When CrPS3 (Pnma, #62) is calculated with r2SCAN+rVV10, the m*_DOS (electrons) is 2.5 m0, the effective density of states at the conduction band edge at 300 K is 1e+20 per cm³, the energy separation to the next conduction band of the same spin is 0.00 eV, the m_h* is 1.7 m0, the density-of-states mass m_d* for holes is 2.4 m0 and the valence band effective density of states N_v at 300 K is 9.4e+19 per cm³. When Br2ClInSn (Imm2, #44) is calculated with r2SCAN+rVV10, the m*_DOS (electrons) is 0.55 m0, the effective density of states at the conduction band edge at 300 K is 1e+19 per cm³, the CB1–CB2 separation is 0.95 eV, the m_h* is 0.31 m0, the density-of-states mass m_d* for holes is 0.46 m0 and the valence band effective density of states N_v at 300 K is 8e+18 per cm³. When Li(NH3)2Br (C2/c) is calculated with r2SCAN+rVV10, the m*_DOS (electrons) is 0.47 m0, the effective density of states at the conduction band edge at 300 K is 8e+18 per cm³, the CB1–CB2 separation is 2.54 eV, the m_h* is 8.3 m0, the density-of-states mass m_d* for holes is 10 m0 and the valence band effective density of states N_v at 300 K is 7.9e+20 per cm³. When Eu3N7P3 (P2/c, #13) is calculated with DFT-r2SCAN, the m*_DOS (electrons) is 0.88 m0, the effective density of states at the conduction band edge at 300 K is 2.1e+19 per cm³, the energy separation to the next conduction band of the same spin is 0.22 eV, the energy offset to the CBM of the other spin channel is 0.62 eV, the m_h* is 32 m0 and the density-of-states mass m_d* for holes is 17 m0. When InRb3S3 (C2/m, #12) is calculated with r2SCAN+rVV10, the m*_DOS (electrons) is 0.35 m0, the effective density of states at the conduction band edge at 300 K is 5.2e+18 per cm³, the CB1–CB2 separation is 1.22 eV, the m_h* is 6.9 m0, the density-of-states mass m_d* for holes is 6.1 m0 and the valence band effective density of states N_v at 300 K is 3.7e+20 per cm³. When Ba2MoO5 (Pna21) is calculated with DFT-r2SCAN, the m*_DOS (electrons) is 10 m0, the effective density of states at the conduction band edge at 300 K is 7.9e+20 per cm³, the CB1–CB2 separation is 0.00 eV, the m_h* is 7.6 m0, the density-of-states mass m_d* for holes is 11 m0 and the valence band effective density of states N_v at 300 K is 9.1e+20 per cm³. We ran r2SCAN+U on GeMnO5Pr (P-1, #2) and found that its m*_DOS (electrons) is 4.0 m0, its effective density of states at the conduction band edge at 300 K is 2e+20 per cm³, its energy separation to the next conduction band of the same spin is 1.10 eV, its m_h* is 3.9 m0, its density-of-states mass m_d* for holes is 5.0 m0 and its valence band effective density of states N_v at 300 K is 2.8e+20 per cm³. When Br2PaSe (P21/m, #11) is calculated with r2SCAN+rVV10, the m*_DOS (electrons) is 12 m0, the effective density of states at the conduction band edge at 300 K is 1e+21 per cm³, the energy separation to the next conduction band of the same spin is 0.03 eV, the density-of-states mass m_d* for holes is 28 m0, the valence band effective density of states N_v at 300 K is 3.6e+21 per cm³ and the valence-band separation E_v1 − E_v2 within the VBM spin channel is 0.04 eV.